Computed values

Calculations on Br2 Cd1 H2 S1 (Cmc2_1, no. 36) with r²SCAN+rVV10 shifted to the HSE06 gap yield a real part of the refractive index for E ∥ a at 589 nm of 2.00, a refractive index along the b axis at 589 nm of 1.94 and a c-axis refractive index at 589 nm of 2.03.